Simulation summary

We ran DFT-PBEsol on Al6 Co3 Ir3 Ta4 (Fmm2) (Fmm2 ordered phase, 50% dissimilar pairs) and found that its formation energy is -0.34 eV per atom.

When SrHN (Pnma) is calculated with SCAN+rVV10, the formation energy is -0.89 eV per atom.

We ran r2SCAN+rVV10 on Te4 Th1 Tl4 (C2/m) and found that its formation energy is -0.72 eV per atom.

We ran PET-OMAD-S (machine-learned potential) on K1 S2 Zr1 (R-3m) and found that its formation energy is -1.60 eV per atom.

We ran DFT-PBEsol on Cd4 Se1 Sn2 Te5 (P3m1) and found that its formation energy is -0.31 eV per atom.

We ran DFT-r2SCAN on Sr5In2Al3Sn (P-6m2) and found that its formation energy is -0.50 eV per atom.

When Al5 As2 Bi2 Sb1 (R3m) is calculated with DFT-r2SCAN, the formation energy is -0.25 eV per atom.

When As1 Cu2 La2 O2 S1 (P4mm) is calculated with DFT-r2SCAN, the formation energy is -2.09 eV per atom.

We ran r2SCAN+rVV10 on AgCuSe (copper silver selenide) (Cm) and found that its formation energy is -0.08 eV per atom.

When B1 Bi1 Hf2 (P63/mmc) is calculated with DFT-r2SCAN, the formation energy is -0.56 eV per atom.

When Cs1 Nd1 Te2 (P63/mmc) is calculated with vdW-DF-cx, the formation energy is -1.43 eV per atom.

When Mg1 O4 Pb3 (P-43m) is calculated with MACE-MPA-0 (machine-learned potential), the formation energy is -1.41 eV per atom.

When Be1 N2 O1 Sr3 (P4/mmm) is calculated with BLYP, the formation energy is -1.53 eV per atom.

When Zr4AlSnN2 (P-6m2) is calculated with DFT-r2SCAN, the formation energy is -1.21 eV per atom.

We ran DFT-r2SCAN on La2Ti2O7 (lanthanum dititanate) (P21) and found that its formation energy is -3.64 eV per atom.

We ran DFT-r2SCAN on Sr3Au3Ge2 (Cmcm) and found that its formation energy is -0.73 eV per atom.

We ran r2SCAN+D4 on Mg5 O6 Zn1 (P31m) (remark: doubtful: it includes the strain energy of another functional's geometry) and found that its formation energy is -2.76 eV per atom.

When Fe2 Si2 Zr1 (Pbcm) is calculated with DFT-r2SCAN, the formation energy is -0.55 eV per atom.

We ran DFT-PBEsol on Ti1 V1 (P4/nmm) and found that its formation energy is 0.04 eV per atom.

When Hf1 S6 Ti1 Zr1 (P312) is calculated with PET-OMat-S (machine-learned potential) (remark: doubtful: it includes the strain energy of another functional's geometry), the formation energy is -1.46 eV per atom.

When RhIrBr6 (C2) is calculated with r2SCAN+rVV10, the formation energy is -0.47 eV per atom.

We ran DFT-r2SCAN on InGa3P3As (R3m) and found that its formation energy is -0.43 eV per atom.

We ran r2SCAN+U on CuUCl5 (C2/c) and found that its formation energy is -1.64 eV per atom.

When K1 Li1 Pa2 S5 (I4/mcm) is calculated with DFT-r2SCAN, the formation energy is -1.84 eV per atom.